Computed values

Q: What does r2SCAN+rVV10 with HSE06 band edges give for Fm-3m RbF(100) on Pm-3m SrTiO3(100), fit 2?
A: The valence offset (film less substrate) is -2.34 eV and the conduction offset (film less substrate) is 2.06 eV.

Task: estimate the r2SCAN+rVV10 result for C18H20N2O4S2 (P-1, triclinic).
Answer: mean Bader basin volume (C) 10.1 Å³, mean Bader basin volume (H) 6.4 Å³, mean Bader basin volume (O) 17.8 Å³, mean Bader basin volume (N) 15.7 Å³ and mean Bader basin volume (S) 6.8 Å³

Measurements on CrH (P63/mmc) find a bulk modulus of 248 GPa (298 K, DAC XRD compression).
Task: estimate the HSEsol result for hcp CrH.
Answer: bulk modulus 100 GPa

Task: estimate the r2SCAN+rVV10 result for La4PNTe2 (P2/m).
Answer: elastic constant (C44) 54.7 GPa, elastic constant (C55) 53.6 GPa, elastic constant (C66) 39.1 GPa, elastic constant (C15) -19.7 GPa, elastic constant (C25) 19.1 GPa and elastic constant (C35) -0.7 GPa

Q: What does r2SCAN give for ZrIr2Si2 (P4/nmm, tetragonal)?
A: The unscreened plasma energy of free electrons is 3.91 eV, the least unscreened plasma energy over polarisations is 2.94 eV, the lowest plasmon is 21.73 eV, the sunlight absorbed by an opaque piece is 49 %, the daylight through a 10 nm film is 23 % and the width of hyperbolic range is 0.00 eV.

Q: What does r2SCAN give for V4Mo2Cr3 (P-3m1, trigonal)?
A: The unscreened plasma energy of free electrons is 4.36 eV, the least unscreened plasma energy over polarisations is 4.19 eV, the lowest plasmon is 10.63 eV, the sunlight absorbed by an opaque piece is 37 %, the daylight through a 10 nm film is 13 % and the width of hyperbolic range is 0.00 eV.

Q: What does PBEsol give for Y2AuIr (Fm-3m, cubic)?
A: The volume is 20.8 Å³ per atom.

Task: estimate the vdW-DF-cx result for ZrCoSi(100) (Pnma, orthorhombic) (6.4 Å thick layer).
Answer: density of states within about 0.2 eV of the Fermi level 0.808 states/eV per atom

Task: estimate the r2SCAN result for La2Cr2C3 (C2/m).
Answer: mean Bader charge (La) 1.44 e, mean Bader charge (Cr) 1.03 e and mean Bader charge (C) -1.65 e

Q: What does r2SCAN give for Na2ScReO6 (R-3, rhombohedral)?
A: The mean electron effective mass is 0.66 electron masses.

Task: estimate the r2SCAN+rVV10 result for K2AuAs (Cmcm).
Answer: electrons per atom (filled shells, K 3p) 6.0, band centre from the valence band top (filled shells, K 3p) -14.71 eV, electrons per atom (filled shells, Au 5d) 9.7, band centre from the valence band top (filled shells, Au 5d) -3.82 eV, electrons per atom (filled shells, As 4s) 1.7 and band centre from the valence band top (filled shells, As 4s) -9.98 eV

Measurements on Se (P3221) find a bulk modulus of 7.9 GPa (298 K, isothermal, crystalline).
Task: estimate the r2SCAN+D3(BJ) result for gray Se.
Answer: bulk modulus 19 GPa

Q: What does r2SCAN+rVV10 give for La3N2Br3 (Cmcm, orthorhombic)?
A: The distance to the next valence band is 0.00 eV.

Task: estimate the r2SCAN result for V2CrPd9 (P4/mmm, tetragonal).
Answer: elastic constant (C11) 228 GPa, elastic constant (C12) 151 GPa, elastic constant (C13) 146 GPa, elastic constant (C33) 227 GPa, elastic constant (C44) 102 GPa and elastic constant (C66) 109 GPa

Q: What does r2SCAN+rVV10 give for C16H8N4 (P21/c, monoclinic)?
A: The energy above hull is 304 meV/atom, the cohesive energy is 5.60 eV/atom and the density is 1.52 g/cm³.

Task: estimate the r2SCAN+rVV10 result for LaPtSb (P63/mmc).
Answer: nearest neighbours (Pt–Sb) 2.64 Å and nearest neighbours (La–Pt) 3.36 Å

Q: What does r2SCAN give for the GaSb (110)–Mo2S3 interface?
A: The interface energy is 0.21 J/m².

Q: What does r2SCAN give for ordered Ba0.5Sr0.5O2 (C2/m, monoclinic)?
A: The highest polar longitudinal frequency is 388 cm-1.

Task: estimate the r2SCAN result for Ti3BO (Cmcm, orthorhombic).
Answer: interband ε2 (3 eV) 14 and interband ε2 (5 eV) 8.7

Task: estimate the r2SCAN result for Pd6Au5Zn (Cmmm, orthorhombic).
Answer: colour CIELAB (L*) 82, colour CIELAB (a*) 1, colour CIELAB (b*) 7 and colour CIELAB (C*) 7

Q: What does r2SCAN give for Sr3IrIn (Pmmn, orthorhombic)?
A: The mean Bader charge (Sr) is 1.19 e, the mean Bader charge (Ir) is -2.33 e and the mean Bader charge (In) is -1.25 e.

Q: What does r2SCAN give for ordered CuAl0.5Ga0.5Cl4 (C2, monoclinic)?
A: The volume is 25.0 Å³ per atom.

Task: estimate the r2SCAN+rVV10 result for Sr2NBr (10-14) [R-3m] deposited on BN (0001) [P63/mmc].
Answer: work of separation 0.328 J/m², shortest distance across 3.17 Å and interface dipole 0.434 eV

Q: What does r2SCAN give for NaAgMgF4 (Imma, orthorhombic)?
A: The electron mass (along b) is 0.60 m_e, the electron mass (along c) is 0.66 m_e and the electron mass (along a) is 0.68 m_e.